Calculated properties

Q: What does r2SCAN give for rock salt beryllium selenide?
A: The conventional cell volume (Z = 4) is 118.9 Å³.

Task: estimate the SevenNet-l3i5 (machine-learned potential) result for FeTl12 (No. 204).
Answer: conventional cell volume (Z = 2) 796.0 Å³

Task: estimate the vdW-DF2 result for Mg2Zn3CdSe2Te4 (No. 5).
Answer: conventional cell volume (24 atoms) 768.4 Å³ and volume per atom 32.02 Å³

Q: What does PBE+D3(BJ) give for wurtzite zinc sulphide?
A: The conventional cell volume is 78.10 Å³ and the number of atoms in the cell is 4.

Task: estimate the r2SCAN result for SrH2SiO4 (No. 122).
Answer: conventional cell volume 339.8 Å³ and number of formula units Z 4

Q: What does HSE06 give for Ga4AsBi3 (No. 121)?
A: The conventional cell volume is 471.9 Å³ and the number of formula units Z is 2.

Q: What does r²SCAN+rVV10 give for palladium trichloride (No. 71)?
A: The conventional cell volume (Z = 8) is 688.6 Å³ and the volume per atom is 21.52 Å³.

Task: estimate the r2SCAN result for La2Mg4CoCu (Amm2).
Answer: conventional cell volume (16 atoms) 367.4 Å³ and volume per atom 22.96 Å³

Q: What does r2SCAN give for TiW5Re2 (No. 166)?
A: The conventional cell volume (hexagonal axes) is 372.7 Å³, the number of atoms in the cell is 24 and the volume per atom is 15.53 Å³.

Task: estimate the PET-OMat-S (machine-learned potential) result for IrPtNi6Si8 (No. 6).
Answer: conventional cell volume (Z = 1) 206.5 Å³

Task: estimate the r2SCAN result for Co3Ni2Pt (C2/m).
Answer: conventional cell volume 277.2 Å³, number of formula units Z 4 and volume per atom 11.55 Å³

Task: estimate the optB88-vdW result for TaNb2ReS8 (P2/m).
Answer: conventional cell volume 234.5 Å³, number of atoms in the cell 12 and volume per atom 19.55 Å³

Q: What does r2SCAN give for Li2Ga (No. 63)?
A: The conventional cell volume is 183.1 Å³, the number of atoms in the cell is 12 and the volume per atom is 15.26 Å³.

Task: estimate the PBE+U result for BaMnP2O8 (No. 164).
Answer: conventional cell volume 170.8 Å³ and number of atoms in the cell 12

Task: estimate the PET-MAD-S 1.6 (machine-learned potential) result for W2ZnSe4 (No. 227).
Answer: conventional cell volume 1165 Å³ and number of atoms in the cell 56

Q: What does PET-MAD-S 1.6+D3(BJ) (machine-learned potential) give for KClF6 (R-3)?
A: The conventional cell volume (hexagonal axes) is 324.2 Å³ and the number of formula units Z is 3.

Task: estimate the r2SCAN result for tungsten(VI) oxide (No. 165).
Answer: conventional cell volume (Z = 12) 685.4 Å³

Task: estimate the PBEsol result for FeB-type hafnium monosilicide (No. 62).
Answer: conventional cell volume (Z = 4) 133.4 Å³

Q: What does PBEsol give for NbSn (P213)?
A: The conventional cell volume (8 atoms) is 157.8 Å³.

Q: What does PET-OMAD-S (machine-learned potential) give for tin nitride (No. 220)?
A: The conventional cell volume (28 atoms) is 411.1 Å³ and the volume per atom is 14.68 Å³.

Task: estimate the r²SCAN+D4 result for rhombohedral arsenic tritelluride.
Answer: conventional cell volume (hexagonal axes, Z = 3) 428.0 Å³

Task: estimate the r²SCAN+rVV10 result for BiB2Se6 (No. 2).
Answer: conventional cell volume 499.7 Å³, number of formula units Z 2 and volume per atom 27.76 Å³

Task: estimate the r2SCAN result for vanadium(V) oxide (No. 2).
Answer: conventional cell volume (Z = 1) 88.03 Å³

Task: estimate the vdW-DF3-opt1 result for YNiSi2 (No. 38).
Answer: conventional cell volume 149.9 Å³ and number of atoms in the cell 8